Calculated properties

CCSD(T) embedded in RPA+ run on TiSrO₃, vacancy-mediated oxygen self-diffusion, tetragonal, doubly positive (remark: not checked against measurements) finished: E_m (shortest jump, 2.77 Å) = 0.50 eV
HSE06 hybrid DFT run on MoSe₂ (P6̄m2) finished: calculated lowest direct bandgap = 1.84 eV, calculated E_gap with SO coupling = 1.48 eV [observed: MoSe2 (2H, P63/mmc): smallest direct gap = 1.6 eV; MoSe2 (P63/mmc): band gap = 1.1 eV (n-type)]
r2SCAN meta-GGA run on ZrTi4In3 (P4/mmm) finished: shear modulus G = 44.7 GPa, Young's modulus = 116 GPa, Poisson's ratio = 0.30, ρ = 6.63 g/cm^3, K = 96.6 GPa, universal elastic anisotropy index = 3.0
HSE06 hybrid DFT run on TiAuAgCs₂S₄ (C222), at a pressure of 1.5 GPa finished: calculated E_g = 2.11 eV
SevenNet-l3i5 (machine-learned potential) run on Nb5Ge (Cmmm) (remark: doubtful: it relaxed to a cell whose proportions differ from the given one's by over 8%) finished: G_Hill = 18.80 GPa, E_VRH = 54.41 GPa, ν_VRH = 0.447, longitudinal wave velocity of the polycrystalline aggregate = 4.849 km/s, transverse acoustic velocity v_T in polycrystalline form = 1.503 km/s, Debye temperature from elastic wave velocities = 195.0 K
r2SCAN meta-GGA run on ZrTi3C2 (P-3m1) finished: ρλ along the worst axis = 25.5 ×10⁻¹⁶ Ω m², degree of spin polarization of the current = -10 %
HSE06 + SOC run on junction between GaAs and HgₓZn₁₋ₓS (x = 0.5) on a (110) GaAs substrate finished: E_v(GaAs) - E_v(Hg₀.₅Zn₀.₅S) = 1.02 eV, calculated bandgap of GaAs = 1.30 eV, calculated bandgap of Hg₀.₅Zn₀.₅S = 1.57 eV
r2SCAN+D3(BJ)-ATM run on In₃Zn₃Pt₂PdZr₃ (Imm2) finished: DOS within ~0.4 eV of E_F = 0.346 states/eV per atom
r2SCAN+rVV10 run on Ba4GaI3 (P2/c) finished: ρ = 4.75 g/cm^3, E_hull (compound itself excluded from the hull) = 19 meV per atom, atomisation energy per atom = 3.36 eV/atom, total DOS at the Fermi energy = 0.51 per eV per atom
r2SCAN meta-GGA run on AgRh₄Ca₂Sb₃ (P4̄m2) finished: electric field gradient V_zz at Ca = 1.29 ×10²¹ V/m², EFG asymmetry (Ca) = 0.13, magnitude of the Ca quadrupole coupling constant = 1.28 MHz, position of the highest-frequency peak in the calcium NQR spectrum = 0.273 MHz, electric field gradient V_zz at Ag = 0.55 ×10²¹ V/m², EFG asymmetry (Ag) = 0.00
r2SCAN meta-GGA run on ThO₂H₂F₂ (P4₂/mbc) finished: net magnetization = 0.00 Bohr magnetons per atom
r2SCAN meta-GGA run on IrNiY₂ (Fm3̄m) finished: ratio of absorption cross-section to particle volume for a small sphere suspended in water at wavelengths of 400 to 700 nm = 21 μm²/μm³, ratio of absorption cross-section to particle volume for a small sphere suspended in water at wavelengths of 700 to 1350 nm = 7.1 μm²/μm³
r2SCAN meta-GGA run on LiBO₄H₄ (Pbca) finished: single-crystal elastic constant C11 = 79.9 GPa, single-crystal elastic constant C12 = 21.4 GPa, single-crystal elastic constant C13 = 36.8 GPa, single-crystal elastic constant C22 = 59.8 GPa, single-crystal elastic constant C23 = 23.6 GPa, single-crystal elastic constant C33 = 75.4 GPa
r2SCAN+rVV10 run on (110)-oriented CdGeP₂ chalcopyrite surface finished: surface ionization potential = 5.61 eV
r2SCAN shifted to the HSE06 gap run on MoW₃Cu₄O₁₆ (P1) finished: n(0) = 2.29, high-frequency dielectric constant = 5.25, n at 589 nm = 2.38, long-wavelength birefringence = 0.302, optical birefringence at 589 nm = 0.368, Abbe coefficient = 18
r2SCAN+U run on Mn₂AgLaSr₃O₉ (P321) finished: ρ = 5.98 g/cm^3, E_hull (compound itself excluded from the hull) = 29 meV per atom
r2SCAN + SOC run on ZnCu₂GeSe₂S₂ (Pmn2₁), mobile holes (h⁺) (remark: The undoped crystal's own electrons and holes change the coefficient by 10 μV/K or more up to 10¹⁸ per cm³ at 600 K and up to 10¹⁹ at 900 K, and the second set's often at heavier doping and lower temperature too. Those values, of which some even have their sign reversed, hang on the gap, and on giving electrons and holes the same relaxation time. r2SCAN usually makes a gap too narrow. HSE06 gives these bands a gap of 1.45 eV) finished: highest power factor normalised by the relaxation time at 300 K = 6.4 ×10¹⁰ W/(m K² s), highest power factor normalised by the relaxation time at 600 K = 20 ×10¹⁰ W/(m K² s), highest power factor normalised by the relaxation time at 900 K = 35 ×10¹⁰ W/(m K² s)
r2SCAN+U run on RuMn₃Cu₃CaO₁₂ (R3̄) finished: single-crystal elastic constant C15 = 3.3 GPa
r2SCAN meta-GGA run on inverse spinel Fe₂NiO₄ (Imma) (remark: in the model cell's axes, which needn't be the real crystal's) finished: elastic stiffness constant C11 = 314 GPa, elastic stiffness constant C12 = 132 GPa, elastic stiffness constant C13 = 150 GPa, elastic stiffness constant C33 = 273 GPa, elastic stiffness constant C44 = 79.3 GPa, elastic stiffness constant C66 = 60.5 GPa
r2SCAN+U run on CuKO₂ (Cmcm), temperature: 300 finished: lattice thermal conductivity along the most conductive direction at 300 K (BTE, r2SCAN+U) = 13.42 W/(m·K), directionally averaged isotopically pure lattice thermal conductivity κ_lat at 300 K from the Boltzmann transport equation with r²SCAN+U = 6.39 W/(m·K), four-phonon contribution to the total scattering rate of heat-carrying phonons at 300 K (BTE, r2SCAN+U) = 14.7 %, r2SCAN+U BTE phonon MFP at 50% thermal conductivity accumulation at 300 K = 8.3 nm, κ_ph,a (300 K, r2SCAN+U BTE) = 2.10 W/(m·K), lattice thermal conductivity along the b axis at 300 K (BTE, r2SCAN+U) = 3.38 W/(m·K)
r2SCAN+rVV10 run on Hf₂N₂S(011̄1) covered by NbAs(001) finished: minimum distance across the interface d_min = 1.99 angstrom
r2SCAN meta-GGA run on Fe₈ScY₃ (R3m) finished: electronic DOS at the Fermi energy = 1.07 per eV per atom
r2SCAN meta-GGA run on L12 Al₃Zr finished: ratio of absorption cross-section to particle volume for a small sphere suspended in water at wavelengths of 400 to 700 nm = 16 μm²/μm³, ratio of absorption cross-section to particle volume for a small sphere suspended in water at wavelengths of 700 to 1350 nm = 6.4 μm²/μm³
r2SCAN+rVV10 run on HgAsO₃ (P3̄1m) finished: formation energy from the elements = -1.09 eV/atom